Mg4Ir7Si6 in Im-3m by r2SCAN -> cell volume V 503.5 Å³, number of formula units Z 2
AgSbV2O6 in R3 by CHGNet 0.3.0 (machine-learned potential) -> unit cell volume (hexagonal axes) 403.0 Å³, number of atoms in the cell 30, volume per atom 13.43 Å³
tetragonal TaScSrBaO<sub>6</sub> in P4<sub>2</sub>/mmc, #131 by PBEsol -> conventional cell volume 267.7 Å³, number of formula units Z 2
tetragonal AuCs<sub>5</sub>O<sub>2</sub>S in P4/mmm, #123 by LDA -> cell volume (9 atoms) 301.2 Å³
Na3Sr2IrO6 in C2/m by r2SCAN -> cell volume 335.0 Å³, number of formula units Z 2
trigonal Al<sub>6</sub>NP<sub>5</sub> in P3m1, #156 by PET-MAD-S 1.6 (machine-learned potential) -> unit cell volume (Z = 1) 224.8 Å³, volume per atom 18.74 Å³
tetragonal InPb in I-4m2, #119 by MACE-MPA-0 (machine-learned potential) -> unit cell volume (4 atoms) 123.1 Å³
AlAs (aluminium arsenide) by PET-OMAD-S (machine-learned potential) -> unit-cell volume (Z = 4) 183.2 Å³
monoclinic In<sub>3</sub>AuSr<sub>2</sub> in Cm, #8 by PBEsol -> volume of the conventional unit cell (Z = 2) 326.0 Å³
triclinic Al<sub>7</sub>N<sub>3</sub>Sb<sub>2</sub>As<sub>2</sub> in P1, #1 by PBEsol -> cell volume V (Z = 1) 242.7 Å³
cubic PbHF in F-43m, #216 by LAK -> volume of the unit cell 207.5 Å³, number of atoms in the cell 12
trigonal U<sub>2</sub>PH<sub>2</sub>S in P-3m1, #164 by r2SCAN -> unit cell volume 95.34 Å³, number of formula units Z 1
ScRu2Sb in Fm-3m by r²SCAN+rVV10 -> cell volume (Z = 4) 253.1 Å³
monoclinic Pt<sub>3</sub>Ir<sub>6</sub>ZrHf<sub>2</sub> in C2/m, #12 by PET-OMat-S (machine-learned potential) -> conventional cell volume (Z = 2) 379.8 Å³
trigonal Al<sub>2</sub>I<sub>3</sub>Br<sub>3</sub> in P31m, #157 by rev-vdW-DF2 -> cell volume V 254.1 Å³, number of formula units Z 1, volume per atom 31.76 Å³
tetragonal ordered W<sub>0.5</sub>Mo<sub>0.5</sub>Pt<sub>2</sub> in P4/mmm, #123 by EAM (force field) -> conventional cell volume (6 atoms) 93.48 Å³
trigonal ordered Mg<sub>0.125</sub>Zn<sub>0.875</sub>O in P3m1, #156 by SevenNet-0 (machine-learned potential) -> cell volume V (16 atoms) 198.2 Å³
hexagonal Nb<sub>3</sub>AsTe<sub>3</sub> in P6<sub>3</sub>/m, #176 by r2SCAN -> volume of the conventional unit cell (14 atoms) 341.6 Å³
Cr13Sn3 in Pm-3m by PBEsol (remark: doubtful) -> unit cell volume (Z = 1) 210.7 Å³
trigonal AlTaTiC in P-3m1, #164 by SevenNet-l3i5 (machine-learned potential) -> volume of the unit cell 114.0 Å³, number of atoms in the cell 8
monoclinic SnKH in P2<sub>1</sub>/m, #11 by r2SCAN -> unit-cell volume (Z = 2) 165.6 Å³
cubic Hf<sub>4</sub>CN<sub>3</sub> in Pm-3m, #221 by r2SCAN -> volume of the conventional unit cell 93.68 Å³, number of atoms in the cell 8
orthorhombic RbPS<sub>3</sub> in Immm, #71 by r2SCAN -> volume of the conventional unit cell 566.8 Å³, number of formula units Z 4
chalcostibite copper antimony disulphide in Pnma, #62 by SevenNet-0+D3(BJ) (machine-learned potential) -> cell volume (16 atoms) 318.6 Å³, volume per atom 19.92 Å³